DFT results

- tetragonal PdLi$_{2}$F$_{6}$ [No. 136], n-type carriers: r²SCAN+SOC maximum power factor divided by relaxation time at 300 K 43 ×10¹⁰ W/(m K² s), maximum power factor divided by relaxation time at 600 K 46 ×10¹⁰ W/(m K² s), maximum power factor divided by relaxation time at 900 K 41 ×10¹⁰ W/(m K² s)
- monoclinic Al$_{4}$SrO$_{7}$ [No. 15], p-type transport: HSE06+SOC maximum power factor divided by relaxation time at 300 K 15 ×10¹⁰ W/(m K² s), maximum power factor divided by relaxation time at 600 K 20 ×10¹⁰ W/(m K² s), maximum power factor divided by relaxation time at 900 K 23 ×10¹⁰ W/(m K² s)
- orthorhombic TiInCuS$_{4}$ [No. 74], p-type transport: r²SCAN+SOC (remark: The undoped crystal's own electrons and holes change the coefficient by 10 μV/K or more up to 10¹⁹ per cm³ at 300 K, up to 10²⁰ at 600 K and up to 10²¹ at 900 K, and the second set's often at heavier doping and lower temperature too. Those values hang on the gap, and on giving electrons and holes the same relaxation time. r2SCAN can close a real gap. HSE06 gives these bands a gap of 0.58 eV) maximum S²σ/τ at 300 K for abs(S) ≥ 100 μV/K 10 ×10¹⁰ W/(m K² s)
- monoclinic LaSbO$_{4}$ [No. 14], n-type carriers: HSE06+SOC maximum power factor divided by relaxation time at 300 K 2.9 ×10¹⁰ W/(m K² s), maximum power factor divided by relaxation time at 600 K 8.0 ×10¹⁰ W/(m K² s), maximum power factor divided by relaxation time at 900 K 13 ×10¹⁰ W/(m K² s)
- SrYCuTe2S [Cmcm, orthorhombic], electron carriers: HSE06+SOC maximum power factor divided by relaxation time at 300 K 3.0 ×10¹⁰ W/(m K² s), maximum power factor divided by relaxation time at 600 K 8.2 ×10¹⁰ W/(m K² s), maximum power factor divided by relaxation time at 900 K 15 ×10¹⁰ W/(m K² s)
- K2Zr(BO3)2 [R-3m], holes: r²SCAN+SOC maximum power factor divided by relaxation time at 300 K 9.4 ×10¹⁰ W/(m K² s), maximum power factor divided by relaxation time at 600 K 18 ×10¹⁰ W/(m K² s), maximum power factor divided by relaxation time at 900 K 27 ×10¹⁰ W/(m K² s)
- tetragonal Cu$_{2}$Bi$_{2}$O$_{2}$TeSe [No. 99], n-type carriers: HSE06+SOC maximum power factor divided by relaxation time at 600 K 26 ×10¹⁰ W/(m K² s), maximum power factor divided by relaxation time at 900 K 47 ×10¹⁰ W/(m K² s)
- tetragonal MgAg$_{2}$SiSe$_{4}$ [No. 121], n-type carriers: HSE06+SOC maximum power factor divided by relaxation time at 300 K 1.7 ×10¹⁰ W/(m K² s), maximum power factor divided by relaxation time at 600 K 4.6 ×10¹⁰ W/(m K² s), maximum power factor divided by relaxation time at 900 K 8.2 ×10¹⁰ W/(m K² s)